compound  symmetry  functional  remark  result
monoclinic TaMnSe$_{4}$  P2/m, no. 10  r²SCAN+rVV10  -  density of states at the Fermi energy including spin-orbit interaction 0.35 per eV per atom
orthorhombic BaCuPO$_{4}$F  P2$_{1}$2$_{1}$2$_{1}$, no. 19  r2SCAN meta-GGA  -  spin splitting between the valence band edges 0.47 eV; opposite-spin CBM relative to the overall CBM 3.46 eV
monoclinic SnZn$_{2}$Ni$_{8}$  C2/m, no. 12  r2SCAN meta-GGA  -  ΔE$_{f}$ -0.1 eV per atom
orthorhombic Cu$_{5}$RhMg$_{6}$  Cmmm, no. 65  r2SCAN meta-GGA  -  Rh 4d PDOS per atom integrated over occupied states 9.0; occupied Rh 4d band center relative to the Fermi level -2.10 eV; Cu 3d PDOS per atom integrated over occupied states 9.9; occupied Cu 3d band center relative to the Fermi level -3.16 eV
amorphous Ge16Se84  -  HSE06 hybrid DFT  a learned potential made the glass  calculated bandgap without tail states 2.311 eV
orthorhombic Ga$_{4}$NiBa  Pmma, no. 51  r2SCAN meta-GGA  -  cell volume per atom 20 Å3/atom
monoclinic AgP$_{3}$Se$_{6}$  C2, no. 5  r²SCAN+rVV10  -  elastic constant C$_{46}$ 1.2 GPa
rhombohedral SnTiAlLaO$_{6}$(02$\bar{2}$1) surface  R3, no. 146  r2SCAN meta-GGA  -  surface energy σ 1.0 J/m²